Simulation summary

ZnAlAsS (I212121) (bands: hse06, direction: fastest, kelvin: 300, field: 100, length: 50, height: 0.4) was studied in ensemble Monte Carlo (on r2SCAN's valleys corrected by HSE06, with an input set by hand) (remark: with an input chosen by hand), where its mean velocity of electrons over their first 50 nm at 100 kV/cm equals 1.77 10⁷ cm/s and its electron mobility along the field by Monte Carlo equals 390 cm²/(V s).